Zr3Ti3CoAs2 (P-62m)
functional: DFT-r2SCAN
remark: metallic, and in good metals electrons carry most of the heat
bulk modulus divided by modulus of rigidity: 1.86
longitudinal sound velocity: 6.07 km/s
S-wave velocity VS: 3.40 km/s
mean sound velocity vm: 3.78 km/s
Debye temperature θD: 434 K
minimal lattice thermal conductivity (k_min): 1.1 W/(m·K)

BiCrS2 (R-3m)
functional: DFT-r2SCAN
remark: metallic, and in good metals electrons carry most of the heat
bulk modulus divided by modulus of rigidity: 3.07
longitudinal sound velocity: 4.24 km/s
S-wave velocity VS: 2.02 km/s
mean sound velocity vm: 2.27 km/s
Debye temperature θD: 242 K
minimal lattice thermal conductivity (k_min): 0.59 W/(m·K)

ScMgAg (P-62m)
functional: DFT-r2SCAN
remark: metallic, and in good metals electrons carry most of the heat
bulk modulus divided by modulus of rigidity: 3.48
longitudinal sound velocity: 4.49 km/s
S-wave velocity VS: 2.04 km/s
mean sound velocity vm: 2.30 km/s
Debye temperature θD: 250 K
minimal lattice thermal conductivity (k_min): 0.63 W/(m·K)

La9Al3N2 (P-3m1)
functional: DFT-r2SCAN
remark: metallic, and in good metals electrons carry most of the heat
bulk modulus divided by modulus of rigidity: 1.54
longitudinal sound velocity: 3.96 km/s
S-wave velocity VS: 2.34 km/s
mean sound velocity vm: 2.59 km/s
Debye temperature θD: 254 K
minimal lattice thermal conductivity (k_min): 0.52 W/(m·K)